* BC2V in P6_3mc: PET-OMat-S (machine-learned potential) volume of the unit cell 72.54 Å³, number of atoms in the cell 8, volume per atom 9.068 Å³
* aluminum oxide (Al2O3) in Pbcn: r2SCAN meta-GGA unit cell volume (Z = 4) 166.4 Å³
* HfKO6TiY in F-43m: PET-MAD-S 1.6 (machine-learned potential) conventional cell volume (40 atoms) 499.4 Å³
* TbCuSi in P63/mmc: r2SCAN meta-GGA cell volume V 112.0 Å³, number of atoms in the cell 6, volume per atom 18.67 Å³
* lithium nickel oxide (LiNiO2) in P4/mmm: SevenNet-0 (machine-learned potential) conventional cell volume 33.83 Å³, number of formula units Z 1
* Mg3ZnS4 in P-6m2: GGA-PBE unit-cell volume 172.8 Å³, number of formula units Z 1
* zirconium tantalum carbide (Zr3TaC4) in Pm-3m: PET-OMat-S (machine-learned potential) unit cell volume (8 atoms) 100.1 Å³
* C4H7BrINS2 in Cc: r2SCAN+D3(BJ) unit cell volume (64 atoms) 890.3 Å³, volume per atom 13.91 Å³
* manganese niobium sulfide (MnNb2S4) in Cc: r2SCAN+rVV10 volume of the conventional unit cell (28 atoms) 492.8 Å³
* Nb-Ru-Mo compound Nb3Ru4Mo in P4/mmm: r2SCAN+SOC unit-cell volume 124.5 Å³, number of formula units Z 1
* cesium palladium chloride (Cs2PdCl4) in P4/mmm: r2SCAN+rVV10 volume of the conventional unit cell 251.8 Å³, number of atoms in the cell 7
* rock-salt PbTe in Fm-3m: r2SCAN meta-GGA cell volume V 277.5 Å³, number of formula units Z 4, volume per atom 34.69 Å³
* BMnO3 in C2/c: r2SCAN+U cell volume (Z = 4) 183.0 Å³
* hafnium sulfide (HfS2) in Fm-3m: GGA-PBEsol unit cell volume (Z = 4) 232.0 Å³
* Sc-Hf-Co compound Sc2HfCo3 in P-3m1: r2SCAN meta-GGA unit cell volume 186.6 Å³, number of formula units Z 2, volume per atom 15.55 Å³
* CaCoNiSi2 in I-4m2: r2SCAN meta-GGA cell volume 150.7 Å³, number of atoms in the cell 10, volume per atom 15.07 Å³
* HfIr3 in P63/mmc: r2SCAN meta-GGA cell volume V 123.4 Å³, number of atoms in the cell 8, volume per atom 15.42 Å³
* Al2GeN4Zn in I-42m: DFT-LDA cell volume 170.1 Å³, number of formula units Z 2
* AtCCsFO3PbTl in R3m: r2SCAN meta-GGA volume of the unit cell (hexagonal axes) 703.4 Å³, number of atoms in the cell 27
* cobalt palladium antimonide (CoPdSb6) in C2/m: r2SCAN+rVV10 volume of the unit cell (Z = 4) 789.1 Å³
* C5FeO5 in C2/c: rev-vdW-DF2 volume of the conventional unit cell 666.1 Å³, number of formula units Z 4, volume per atom 15.14 Å³
* bismuth niobium oxide (BiNbO4) in I4_1/a: r2SCAN+rVV10 unit-cell volume 317.3 Å³, number of formula units Z 4, volume per atom 13.22 Å³
* α-Zr: DFT-LDA volume of the unit cell (2 atoms) 43.70 Å³
* tin oxide (SnO2) in Fd-3m: DFT-LDA cell volume V 680.2 Å³, number of formula units Z 8, volume per atom 28.34 Å³
* iron scandium chromium nitride (FeSc2CrN4) in C2: HSE06+D3 volume of the unit cell 318.1 Å³, number of atoms in the cell 32
* copper protactinium oxide (Cu3Pa7O19) in P6_3/m: r2SCAN+U volume of the conventional unit cell (58 atoms) 879.9 Å³
* lanthanum tantalum oxide (LaTa3O9) in Pnma: HSE06 hybrid DFT volume of the unit cell (52 atoms) 632.3 Å³
* NbBr2F in C2/m: rev-vdW-DF2 unit cell volume (16 atoms) 378.9 Å³
* Ce-Ir-In compound Ce2Ir2In in P4/mbm: r2SCAN meta-GGA unit cell volume (Z = 2) 217.7 Å³
* Ca3WO6 in R-3: r2SCAN meta-GGA unit cell volume (hexagonal axes, Z = 6) 839.9 Å³
* LiGaS2 in I-42d: mBEEF unit cell volume (16 atoms) 316.5 Å³
* SiSn in Amm2: DFT-LDA volume of the unit cell 413.0 Å³, number of formula units Z 8